Computed values

## C15 Fe₂Zr
r2SCAN results
volume of the conventional unit cell (24 atoms): 357.6 Å³

## Fe₄Nb (space group No. 139)
PBEsol results
volume of the conventional unit cell (Z = 2): 122.5 Å³
volume per atom: 12.25 Å³

## AgAl (space group No. 129)
PET-OMAD-S (machine-learned potential) results
volume of the conventional unit cell (4 atoms): 65.14 Å³

## Mo₂PrSbO₉ (space group No. 15)
r2SCAN results
volume of the conventional unit cell (Z = 8): 1747 Å³

## LiB3O5 (space group P1)
r2SCAN results
volume of the conventional unit cell: 72.54 Å³
number of atoms in the cell: 9

## SnMg₂SiO₆ (space group No. 146)
rigid-ion Morse (force field) results
volume of the conventional unit cell (hexagonal axes): 309.5 Å³
number of formula units Z: 3

## InAu₄Pt (space group No. 187)
MACE-MPA-0 (machine-learned potential) results
volume of the conventional unit cell: 110.7 Å³
number of formula units Z: 1
volume per atom: 18.45 Å³

## CdKP (space group No. 194)
PBEsol results
volume of the conventional unit cell (6 atoms): 162.3 Å³

## RhTaTe4 (space group C2/m)
r²SCAN+rVV10 results
volume of the conventional unit cell: 644.9 Å³
number of atoms in the cell: 24
volume per atom: 26.87 Å³

## Hg₃Cu₇HfCa (space group No. 6)
PBEsol results
volume of the conventional unit cell (12 atoms): 195.4 Å³

## AuAg₃Zr₄ (space group No. 99)
r2SCAN results
volume of the conventional unit cell (8 atoms): 159.6 Å³

## BaSF (space group C2/m)
r2SCAN results
volume of the conventional unit cell: 273.7 Å³
number of formula units Z: 4

## Rh (space group Fm-3m)
PBEsol results
volume of the conventional unit cell: 54.16 Å³
number of atoms in the cell: 4

## rock-salt zirconium carbide
PBE results
volume of the conventional unit cell: 104.5 Å³
number of atoms in the cell: 8

## AuKSe (space group No. 63)
HSE06+D3 results
volume of the conventional unit cell (Z = 4): 328.0 Å³
volume per atom: 27.33 Å³

## Cd₃SeTe₂ (space group No. 44)
Stillinger-Weber (force field) results
volume of the conventional unit cell (12 atoms): 381.1 Å³

## RaIn4S7 (space group Pc)
r2SCAN results
volume of the conventional unit cell: 673.7 Å³
number of atoms in the cell: 24

## YLa (space group No. 156)
SevenNet-0 (machine-learned potential) results
volume of the conventional unit cell (Z = 2): 139.5 Å³
volume per atom: 34.88 Å³

## In4AlGaF12 (space group C2/m)
PET-MAD-S 1.6 (machine-learned potential) results
volume of the conventional unit cell: 506.7 Å³
number of formula units Z: 2

## Gd₃TlO₆ (space group No. 12)
r2SCAN results
volume of the conventional unit cell: 578.0 Å³
number of formula units Z: 4

## CuRuW (space group No. 107)
r2SCAN results
volume of the conventional unit cell (6 atoms): 82.59 Å³

## LiPd2Au9 (space group P-3m1)
r²SCAN+rVV10 results
volume of the conventional unit cell: 197.0 Å³
number of formula units Z: 1

## magnesium germanium phosphide (space group No. 122)
PBEsol results
volume of the conventional unit cell: 352.3 Å³
number of atoms in the cell: 16
volume per atom: 22.02 Å³

## Mg₃Au₈ (space group No. 12)
HSE06 results
volume of the conventional unit cell (22 atoms): 382.6 Å³

## NiPd5Sn8 (space group P1)
MACE-MPA-0 (machine-learned potential) results
volume of the conventional unit cell: 290.6 Å³
number of formula units Z: 1

## NaAsTe (space group No. 148)
r2SCAN results
volume of the conventional unit cell (hexagonal axes, Z = 18): 1717 Å³

## Ca₂LiGeN₃ (space group No. 15)
r2SCAN results
volume of the conventional unit cell: 745.4 Å³
number of atoms in the cell: 56

## HgBaS₂ (space group No. 26)
r2SCAN results
volume of the conventional unit cell: 459.0 Å³
number of formula units Z: 4

## Y₂O₄ (space group No. 12)
r²SCANh results
volume of the conventional unit cell (Z = 2): 153.6 Å³

## InBa₂SbTe₅ (space group No. 62)
r²SCAN+rVV10 results
volume of the conventional unit cell: 1302 Å³
number of formula units Z: 4
volume per atom: 36.16 Å³

## Y4GaN5 (space group P21/c)
r2SCAN results
volume of the conventional unit cell: 573.6 Å³
number of atoms in the cell: 40

## PtRuZrSc (space group No. 119)
PET-OMat-S (machine-learned potential) results
volume of the conventional unit cell: 141.9 Å³
number of formula units Z: 2